First-principles data

1. AlY5N6 in P31m: PBEsol unit cell volume 188.8 Å³, number of formula units Z 1, volume per atom 15.74 Å³
2. KPuCl6 in C2/m: r2SCAN+rVV10 unit cell volume (Z = 2) 468.0 Å³
3. NaLi2BN2 in P-421m: r2SCAN conventional cell volume (Z = 2) 132.0 Å³
4. Pb5C3Ge2 in P3m1: r2SCAN volume of the unit cell 239.4 Å³, number of formula units Z 1
5. SnAsI in P3m1: r2SCAN+rVV10 unit cell volume (3 atoms) 102.4 Å³
6. ZrSi3O8 in R3m: PBEsol conventional cell volume (hexagonal axes, 36 atoms) 723.5 Å³, volume per atom 20.10 Å³
7. Ca2LiIBr2ClF in P-1: r2SCAN+rVV10 volume of the unit cell (Z = 2) 487.7 Å³
8. Lu2S in P-3m1: PBEsol volume of the conventional unit cell (Z = 1) 67.92 Å³
9. Ni8AgAu in P2/m: BEEF-vdW unit cell volume (Z = 1) 127.5 Å³, volume per atom 12.75 Å³
10. SiO2 in Pna2_1: PBEsol+D3 cell volume V 152.1 Å³, number of formula units Z 4, volume per atom 12.67 Å³
11. Mo2O5F2 in Cm: r2SCAN+rVV10 unit cell volume 241.4 Å³, number of formula units Z 2, volume per atom 13.41 Å³
12. AlGa3N3As in P3m1: PET-OMat-S (machine-learned potential) unit-cell volume (Z = 1) 111.0 Å³, volume per atom 13.88 Å³